Simulation summary

At the r²SCAN with spin–orbit coupling level, electrons in BaSiTe3 [P-1] (remark: The undoped crystal's own electrons and holes change the coefficient by 10 μV/K or more up to 10¹⁸ per cm³ at 900 K, and the second set's often at heavier doping and lower temperature too. Those values hang on the gap, and on giving electrons and holes the same relaxation time. r2SCAN usually makes a gap too narrow. HSE06 gives these bands a gap of 1.43 eV) shows a Seebeck coefficient S at T = 300 K and doping concentration 1e+18 cm⁻³ of -593 μV/K, a Seebeck coefficient S at T = 300 K and doping concentration 1e+19 cm⁻³ of -397 μV/K, a Seebeck coefficient S at T = 300 K and doping concentration 1e+20 cm⁻³ of -215 μV/K and a Seebeck coefficient S at T = 300 K and doping concentration 1e+21 cm⁻³ of -55 μV/K.

According to HSE06 with spin–orbit coupling, electrons in calcium tin fluoride (Ca3SnF2) [Cmcm] has a Seebeck coefficient S at T = 300 K and doping concentration 1e+18 cm⁻³ of -537 μV/K, a Seebeck coefficient S at T = 300 K and doping concentration 1e+19 cm⁻³ of -341 μV/K, a Seebeck coefficient S at T = 300 K and doping concentration 1e+20 cm⁻³ of -159 μV/K and a Seebeck coefficient S at T = 300 K and doping concentration 1e+21 cm⁻³ of -58 μV/K.

At the HSE06 with spin–orbit coupling level, holes in monoclinic lithium metavanadate (remark: The holes are so heavy that they may hop rather than move in bands, which the calculation assumes) shows a Seebeck coefficient S at T = 300 K and doping concentration 1e+18 cm⁻³ of 768 μV/K, a Seebeck coefficient S at T = 300 K and doping concentration 1e+19 cm⁻³ of 570 μV/K, a Seebeck coefficient S at T = 300 K and doping concentration 1e+20 cm⁻³ of 372 μV/K and a Seebeck coefficient S at T = 300 K and doping concentration 1e+21 cm⁻³ of 181 μV/K.

At the HSE06 with spin–orbit coupling level, electrons in potassium copper telluride (KCu3Te2) [C2/m] shows a Seebeck coefficient S at T = 300 K and doping concentration 1e+18 cm⁻³ of -290 μV/K, a Seebeck coefficient S at T = 300 K and doping concentration 1e+19 cm⁻³ of -146 μV/K, a Seebeck coefficient S at T = 300 K and doping concentration 1e+20 cm⁻³ of -112 μV/K and a Seebeck coefficient S at T = 300 K and doping concentration 1e+21 cm⁻³ of -27 μV/K.

At the HSE06 with spin–orbit coupling level, electrons in silver mercury aluminum selenide (AgHg2AlSe4) [I-42m] shows a Seebeck coefficient S at T = 300 K and doping concentration 1e+18 cm⁻³ of -198 μV/K and a Seebeck coefficient S at T = 300 K and doping concentration 1e+19 cm⁻³ of -65 μV/K.

At the HSE06 with spin–orbit coupling level, holes in PZT 75/25 (Pb4Zr3TiO12) [Pm] shows a Seebeck coefficient S at T = 300 K and doping concentration 1e+18 cm⁻³ of 534 μV/K, a Seebeck coefficient S at T = 300 K and doping concentration 1e+19 cm⁻³ of 337 μV/K, a Seebeck coefficient S at T = 300 K and doping concentration 1e+20 cm⁻³ of 152 μV/K and a Seebeck coefficient S at T = 300 K and doping concentration 1e+21 cm⁻³ of 49 μV/K.

According to r²SCAN with spin–orbit coupling, holes in α-zirconium nitride iodide has a Seebeck coefficient S at T = 300 K and doping concentration 1e+18 cm⁻³ of 429 μV/K, a Seebeck coefficient S at T = 300 K and doping concentration 1e+19 cm⁻³ of 238 μV/K, a Seebeck coefficient S at T = 300 K and doping concentration 1e+20 cm⁻³ of 91 μV/K and a Seebeck coefficient S at T = 300 K and doping concentration 1e+21 cm⁻³ of 76 μV/K.

According to HSE06 with spin–orbit coupling, holes in Ag2CdSiO4 [I-4] has a Seebeck coefficient S at T = 300 K and doping concentration 1e+18 cm⁻³ of 518 μV/K, a Seebeck coefficient S at T = 300 K and doping concentration 1e+19 cm⁻³ of 322 μV/K, a Seebeck coefficient S at T = 300 K and doping concentration 1e+20 cm⁻³ of 143 μV/K and a Seebeck coefficient S at T = 300 K and doping concentration 1e+21 cm⁻³ of 37 μV/K.